Computed values

bcc Fe in Im-3m was studied in rVV10, where its volume of the unit cell equals 22.89 Å³, its number of atoms in the cell equals 2 and its volume per atom equals 11.45 Å³. Within r2SCAN+U, Al3Fe2O12Y3 garnet is found to have a volume of the unit cell of 1814 Å³ and a number of atoms in the cell of 160. rhombohedral C2NbTa in R-3m, No. 166 was studied in PBEsol, where its volume of the unit cell (hexagonal axes, 12 atoms) equals 131.9 Å³ and its volume per atom equals 10.99 Å³. NiHf in P31m was studied in MACE-MPA-0 (machine-learned potential), where its volume of the unit cell (18 atoms) equals 292.5 Å³. KLaNbTiO6 in F-43m was studied in PET-OMAD-S (machine-learned potential), where its volume of the unit cell (Z = 4) equals 495.6 Å³. cubic Ba2IrO6Pt in Fm-3m, No. 225 was studied in mBEEF, where its volume of the unit cell equals 536.8 Å³ and its number of formula units Z equals 4. Within CHGNet 0.3.0 (machine-learned potential), Ba2Bi2O2S3 in C2/m is found to have a volume of the unit cell (Z = 2) of 458.5 Å³. Within PET-OMat-S (machine-learned potential), Cd3Se2Te in I-4m2 is found to have a volume of the unit cell of 383.6 Å³ and a number of atoms in the cell of 12. Mn3TiN3 in P4/mmm was studied in r2SCAN, where its volume of the unit cell equals 143.4 Å³ and its number of formula units Z equals 2. Within PET-OMat-S (machine-learned potential), monoclinic hafnium(IV) silicate (HfSiO4) in C2/m, No. 12 is found to have a volume of the unit cell (24 atoms) of 273.2 Å³. Within r2SCAN+D4, monoclinic Hg4SSeTe3Zn in Cm, No. 8 is found to have a volume of the unit cell of 602.3 Å³ and a number of atoms in the cell of 20. trigonal S2Se3Sn3W in P3m1, No. 156 was studied in r2SCAN+rVV10, where its volume of the unit cell (Z = 1) equals 216.6 Å³. LaIn2Al in P4/mmm was studied in rVV10, where its volume of the unit cell (4 atoms) equals 105.3 Å³. Within r2SCAN, Sr2Ag5Zn2 in P4/mmm is found to have a volume of the unit cell (Z = 1) of 198.3 Å³. antifluorite dilithium telluride was studied in PBEsol, where its volume of the unit cell equals 268.1 Å³, its number of formula units Z equals 4 and its volume per atom equals 22.34 Å³. Within GFN1-xTB (tight binding), Bi5Sb3Te12 in Pm (remark: doubtful: it relaxed to a cell whose proportions differ from the given one's by over 8%) is found to have a volume of the unit cell of 559.5 Å³ and a number of formula units Z of 1. hexagonal chromium(III) phosphide (CrP) in P63/mmc, No. 194 was studied in LDA, where its volume of the unit cell equals 46.87 Å³ and its number of atoms in the cell equals 4. hexagonal Bi2ScTeY2 in P63/mmc, No. 194 was studied in r2SCAN, where its volume of the unit cell equals 355.1 Å³ and its number of atoms in the cell equals 12. Within PBEsol, rhombohedral Cd2Ga2O5 in R3m, No. 160 is found to have a volume of the unit cell (hexagonal axes, 27 atoms) of 340.3 Å³ and a volume per atom of 12.61 Å³. tetragonal Ag2MoPd in P4/nmm, No. 129 was studied in r2SCAN, where its volume of the unit cell (Z = 20) equals 1306 Å³ and its volume per atom equals 16.33 Å³. Within PBE, tetragonal O6SiTi2 in I4/mmm, No. 139 is found to have a volume of the unit cell of 161.3 Å³ and a number of atoms in the cell of 18. Within HSE06, cubic HfO2 in Fm-3m is found to have a volume of the unit cell of 129.3 Å³ and a number of atoms in the cell of 12. Within r2SCAN, CrMnB4 in P6/mmm is found to have a volume of the unit cell of 47.22 Å³ and a number of atoms in the cell of 6. Within PBE, orthorhombic Nb3W3Zn4 in Amm2, No. 38 is found to have a volume of the unit cell of 315.3 Å³ and a number of formula units Z of 2. Within LDA, trigonal Li13Sn5 in P-3m1, No. 164 is found to have a volume of the unit cell (18 atoms) of 304.4 Å³. tetragonal B2PTa5 in I4/mcm, No. 140 was studied in r2SCAN, where its volume of the unit cell equals 436.2 Å³ and its number of formula units Z equals 4. tetragonal aluminum orthotantalate (AlTaO4) in P-4m2, No. 115 was studied in PET-OMat-S (machine-learned potential), where its volume of the unit cell (6 atoms) equals 60.81 Å³. monoclinic Cl8Ga2Hg in C2/m, No. 12 was studied in r2SCAN+rVV10, where its volume of the unit cell equals 591.8 Å³ and its number of atoms in the cell equals 22. monoclinic niobium(IV) bromide (NbBr4) in C2/m, No. 12 was studied in LDA, where its volume of the unit cell (Z = 4) equals 521.4 Å³. tetragonal AlO6Sn2Ta in P4/mmm, No. 123 was studied in PBEsol, where its volume of the unit cell equals 120.1 Å³, its number of atoms in the cell equals 10 and its volume per atom equals 12.01 Å³. Within MACE-MPA-0 (machine-learned potential), orthorhombic CoMnSi in Pnma, No. 62 is found to have a volume of the unit cell of 143.5 Å³ and a number of formula units Z of 4. Within r2SCAN, rhombohedral Ca2O6SbSr in R-3, No. 148 is found to have a volume of the unit cell (hexagonal axes) of 442.2 Å³, a number of atoms in the cell of 30 and a volume per atom of 14.74 Å³.